DFT results

formula  space group  case  method  remark  result
trigonal AgScP2S6  #163  Se-for-S substitution, defect formation energy minimized over growth conditions  r²SCAN+rVV10 with HSE06 band edges  -  formation energy with Fermi level at valence band top (charge 0) 0.03 eV; formation energy with Fermi level at valence band top (charge -2) 6.00 eV
Ag2CdSnSe3S  Cm  In on Cd's site, in the growth that favours it most  r²SCAN+rVV10 with HSE06 band edges  -  formation energy with Fermi level at valence band top (charge +1) -0.10 eV; formation energy with Fermi level at valence band top (charge 0) 0.71 eV
triclinic C20H44Li2N4  #2  O-for-N substitution, Wyckoff position 2i (0.11, 0.59, 0.21), chemical potentials set by the decomposition products  r²SCAN+rVV10 with HSE06 band edges  -  formation energy with Fermi level at valence band top (charge +1) 0.25 eV; formation energy with Fermi level at valence band top (charge 0) 1.62 eV; formation energy with Fermi level at valence band top (charge -1) 4.38 eV
orthorhombic BaYCuTe2Se  #63  vacant Te site, defect formation energy minimized over growth conditions  r²SCAN+rVV10 with HSE06 band edges  further charges may be stable  formation energy with Fermi level at valence band top (charge +2) 1.58 eV; formation energy with Fermi level at valence band top (charge +1) 2.35 eV; formation energy with Fermi level at valence band top (charge 0) 3.17 eV
CuAu-I ordered In0.5Ga0.5As  #115  Mg-for-In substitution, defect formation energy minimized over growth conditions  r²SCAN+rVV10 with HSE06 band edges  -  formation energy with Fermi level at valence band top (charge 0) 0.77 eV; formation energy with Fermi level at valence band top (charge -1) 0.79 eV
Cd2OSe  I-42d  Cd on Se's site, in the growth that favours it most  r²SCAN with HSE06 band edges  -  formation energy with Fermi level at valence band top (charge 0) 0.51 eV
tetragonal ZnBeGe2N4  #82  Sb-for-Ge substitution, 2d site at (0, 0.5, 0.75), in equilibrium with the decomposition phases  r²SCAN with HSE06 band edges  -  formation energy with Fermi level at valence band top (charge +1) 0.49 eV
orthorhombic ZnInAlO4  #63  Mn-for-Zn substitution, defect formation energy minimized over growth conditions  r²SCAN with HSE06 band edges  further charges may be stable  formation energy with Fermi level at valence band top (charge +3) -1.89 eV; formation energy with Fermi level at valence band top (charge +2) -2.05 eV; formation energy with Fermi level at valence band top (charge +1) -1.55 eV